RuCoNi2 (F-43m) by PBE → volume of the unit cell (Z = 4) 191.9 Å³, volume per atom 11.99 Å³
Ru3RhCo6 (P3m1) by SevenNet-l3i5 (machine-learned potential) → volume of the unit cell 124.8 Å³, number of atoms in the cell 10